Simulation summary

When tungsten mononitride (P63/mmc) is calculated with DFT (r2SCAN), the volume of the conventional unit cell (Z = 4) is 81.09 Å³. When Ge5Sn3 (Pm) is calculated with DFT (r2SCAN), the volume of the conventional unit cell is 217.8 Å³ and the number of formula units Z is 1. When theta-alumina (C2/m) is calculated with PW91, the volume of the conventional unit cell (20 atoms) is 193.8 Å³. We ran DFT (PBEsol) on zinc silicon phosphide (P3m1) and found that its volume of the conventional unit cell (4 atoms) is 75.53 Å³ and its volume per atom is 18.88 Å³. When Sb8Se3Te (P3m1) is calculated with PBE+D3(BJ), the volume of the conventional unit cell is 336.8 Å³ and the number of formula units Z is 1. When In5AlAs2P2Sb2 (Pm) is calculated with SG4, the volume of the conventional unit cell is 339.2 Å³ and the number of atoms in the cell is 12. We ran DFT (r2SCAN) on ScAgLi2 (Fm-3m) and found that its volume of the conventional unit cell (16 atoms) is 276.4 Å³ and its volume per atom is 17.27 Å³. When Ti2NbN3 (C2/m) is calculated with DFT (r2SCAN), the volume of the conventional unit cell is 118.8 Å³, the number of atoms in the cell is 12 and the volume per atom is 9.899 Å³.